Computed values

Within r²SCAN, Hf2TaNiSi4 in Pmm2 is found to have a unit cell volume of 123.8 Å³ and a number of formula units Z of 1.

Within MACE-MPA-0+D3(BJ) (machine-learned potential), mercurous bromide (HgBr) in I4/mmm is found to have a unit cell volume of 252.6 Å³ and a number of atoms in the cell of 8.

Within RPBE, Sr2Cu3O5 in Immm is found to have a unit cell volume (Z = 2) of 266.1 Å³ and a volume per atom of 13.31 Å³.

Within LDA, Ba2MgWS6 in Fm-3m is found to have a unit cell volume (Z = 4) of 878.0 Å³.

Within HISS+SOC, TaV2Ni6Mg3 in Cmmm is found to have a cell volume (Z = 2) of 309.2 Å³ and a volume per atom of 12.88 Å³.

anatase-type tin dioxide was studied in MACE-MPA-0+D3(BJ) (machine-learned potential), where its volume of the unit cell (Z = 4) equals 166.2 Å³.

Within rev-vdW-DF2, TiMn2S6 in C2/m is found to have a volume of the conventional unit cell of 325.8 Å³ and a number of atoms in the cell of 18.

Within SevenNet-0 (machine-learned potential), cubic sodium selenoantimonate is found to have a conventional cell volume (16 atoms) of 428.8 Å³.

In2GaAlSb4 in I-4 was studied in LDA, where its unit cell volume (16 atoms) equals 491.7 Å³ and its volume per atom equals 30.73 Å³.

Be2MnN2 in C2/c was studied in GGA-PBE, where its unit cell volume (Z = 4) equals 164.4 Å³.

Within MS-B86bl, NbCoNi2Al4 in P4/mmm is found to have a conventional cell volume (8 atoms) of 105.7 Å³.

Within GGA-PBEsol, BaPbTi2O6 in P4/mmm is found to have a unit cell volume of 122.9 Å³ and a number of atoms in the cell of 10.

La2NiVO6 in R-3 was studied in r²SCAN (remark: not the ground state), where its unit cell volume (hexagonal axes, 30 atoms) equals 353.6 Å³ and its volume per atom equals 11.79 Å³.

Within GFN1-xTB (tight binding), Sn3Si5 in P-43m is found to have a cell volume V of 204.7 Å³ and a number of formula units Z of 1.

Be3ScN3 in P6_3/mmc was studied in r2SCANh, where its unit-cell volume equals 113.1 Å³, its number of atoms in the cell equals 14 and its volume per atom equals 8.080 Å³.

SrMg3SnN4 in Cm was studied in MS-PBEl, where its cell volume equals 260.0 Å³ and its number of atoms in the cell equals 18.